Pr2ThS5 in Pnma by DFT-r2SCAN -> single-crystal elastic constant C44 44.5 GPa, single-crystal elastic constant C55 39.6 GPa, single-crystal elastic constant C66 41.0 GPa
Y2ZnGa3 in P3m1 by DFT-r2SCAN -> bulk resistivity times mean free path along the axis where the product is largest 16.4 ×10⁻¹⁶ Ω m²
alpha-ZnP2 in P43212, P vacancy, site 8b at 0.01 0.02 0.37, in the growth that favours it most by r²SCAN with HSE06 band edges -> ΔE$_{f}$(q = +1) with the Fermi energy at the VBM 1.65 eV, ΔE$_{f}$(q = 0) with the Fermi energy at the VBM 2.41 eV, ΔE$_{f}$(q = -1) with the Fermi energy at the VBM 3.78 eV
MnNbSi in P$\bar{6}$2m by DFT-r2SCAN -> formation energy from the elements -0.60 eV/atom
Hf$_{3}$N$_{4}$ (hafnium(IV) nitride) in C2/m by DFT-PBEsol (remark: without LO-TO splitting) -> highest Γ-point phonon frequency 764 cm⁻¹
Cl$_{4}$F$_{2}$K$_{2}$U in P$\bar{1}$ by DFT-HSE06 -> largest unsigned sphere-projected magnetic moment among uranium sites 1.60 μ_B
AgAuCuZn in F$\bar{4}$3m by DFT-r2SCAN -> formation energy from the elements -0.09 eV/atom
cubic NiAl(110) on a hexagonal K$_{3}$P(10$\bar{1}$0) substrate by r²SCAN+rVV10 (remark: this method failed a lab check: work of separation) -> work of separation W$_{sep}$ 0.603 J m-2
MnRh$_{2}$Se$_{2}$Te$_{2}$ in C2/m by DFT-r2SCAN -> mean Bader effective charge Q$_{B}$ of Mn 1.11 e, mean Bader effective charge Q$_{B}$ of Rh 0.00 e, mean Bader effective charge Q$_{B}$ of Te 0.08 e, mean Bader effective charge Q$_{B}$ of Se -0.63 e
AuCaS$_{3}$Sc in Cmcm by DFT-r2SCAN -> electron band mass 0.72 m_e
monoclinic Cu2RhSe2S in C2/m by DFT-r2SCAN -> volume 18.3 Å³ per atom
AsCl$_{2}$Gd$_{2}$ in P$\bar{3}$m1 by r²SCAN+rVV10 -> Gd-site V$_{zz}$ 2.19 ×10²¹ V/m², Gd quadrupolar asymmetry parameter η$_{Q}$ 0.00, absolute value of the nuclear quadrupole coupling constant of gadolinium 67.2 MHz, max. NQR freq. (Gd) 33.6 MHz, As-site V$_{zz}$ 0.76 ×10²¹ V/m², As quadrupolar asymmetry parameter η$_{Q}$ 0.00
TaIr2Cu in I4/mmm by DFT-r2SCAN -> unscreened plasma frequency 5.73 eV, root-mean-square Fermi velocity 6.17 ×10⁵ m/s, ρ·λ 9.88 ×10⁻¹⁶ Ω m², ω$_{p}$,min 4.75 eV, max. plasma freq. 7.32 eV, electrical resistivity times electron mean free path (ρ·λ) for transport along the best axis 6.38 ×10⁻¹⁶ Ω m²
monoclinic SiP2O7 in P21/c, (001) surface, ending in O over P by DFT-r2SCAN -> shift of the outer O atoms toward the vacuum, relative to the slab midplane 0.80 angstrom
BaO$_{6}$Sr$_{5}$ in C2/m by DFT-r2SCAN -> mean Bader basin volume V$_{Bader}$ of Ba 23.6 Å³, mean Bader basin volume V$_{Bader}$ of Sr 17.2 Å³, mean Bader basin volume V$_{Bader}$ of O 17.4 Å³
BaCa$_{2}$MgPt in P4/mmm by DFT-r2SCAN -> Mg-site V$_{zz}$ -3.40 ×10²¹ V/m², Mg quadrupolar asymmetry parameter η$_{Q}$ 0.00